Computed values

According to DFT (r2SCAN), Zr36Au16SiC18P (Pm) has a volume of the unit cell (Z = 1) of 1219 Å³. According to r2SCANh, BC8 silicon has a cell volume of 291.3 Å³ and a number of atoms in the cell of 16. According to DFT (LDA), MgTl2ZnF6 (Fm-3m) has a volume of the unit cell of 530.4 Å³ and a number of formula units Z of 4. According to DFT (r2SCAN), intermetallic Sc2CoZn (Fm-3m) has a conventional cell volume (Z = 4) of 273.9 Å³. According to DFT-PBEsol, DyCeFe2Si2 (P4mm) has a volume of the conventional unit cell of 102.8 Å³ and a number of atoms in the cell of 6. According to SevenNet-l3i5 (machine-learned potential), GeSi5N8 (I-4) has a unit cell volume of 280.9 Å³, a number of formula units Z of 2 and a volume per atom of 10.03 Å³. At the r2SCAN+rVV10 level, Ba2Ca2P3 (C2/m) shows a cell volume V of 848.1 Å³ and a number of atoms in the cell of 28. At the DFT (r2SCAN) level, lutetium oxychloride (Amm2) shows a volume of the unit cell of 228.1 Å³ and a number of formula units Z of 4.